Simulation summary

GeO (R3m)
functional: r²SCAN+rVV10
density: 4.66 g/cm³
energy above competing phases: 514 meV/atom
cohesive energy: 4.37 eV/atom

ZnAuK (P4/nmm)
functional: DFT-r2SCAN
density: 6.28 g/cm³
cohesive energy: 2.18 eV/atom
states at Fermi level: 0.37 per eV per atom

MgBe3O4 (P-43m)
functional: DFT-r2SCAN
density: 2.98 g/cm³
energy above competing phases: 179 meV/atom

GaLiSi₂O₆ (Ibam)
functional: DFT-r2SCAN
density: 2.88 g/cm³
cohesive energy: 5.78 eV/atom

LaGe (Cmcm)
functional: DFT-r2SCAN
density: 6.52 g/cm³
energy above competing phases: -12 meV/atom
cohesive energy: 4.85 eV/atom
states at Fermi level: 0.63 per eV per atom

USb2O6 (C2/m)
functional: r²SCAN+rVV10
density: 7.26 g/cm³
energy above competing phases: 7 meV/atom
cohesive energy: 5.47 eV/atom

Pd₂TlSe₃ (P3̄m1)
functional: r²SCAN+rVV10
density: 8.04 g/cm³
energy above competing phases: -59 meV/atom
cohesive energy: 3.67 eV/atom

OsBaO₅ (R32), spin polarisation off
functional: r²SCAN+rVV10
density: 6.66 g/cm³
cohesive energy: 5.35 eV/atom

RhAgF₄ (P2₁/c)
functional: DFT-r2SCAN
density: 5.88 g/cm³
energy above competing phases: 10 meV/atom
cohesive energy: 3.58 eV/atom

CsLaYCl7 (Cmcm)
functional: r²SCAN+rVV10
density: 3.54 g/cm³
cohesive energy: 4.53 eV/atom

W₂CeB₆ (Immm)
functional: DFT-r2SCAN
density: 10.10 g/cm³
energy above competing phases: 10 meV/atom
cohesive energy: 6.87 eV/atom
states at Fermi level: 0.23 per eV per atom

CsFeF5 (P4/m)
functional: r²SCAN+U
density: 3.75 g/cm³
energy above competing phases: 4 meV/atom